Simulation summary

hexagonal YCrB2 [P63/mmc, no. 194] / GGA-PBE / cell volume V (8 atoms) 105.8 Å³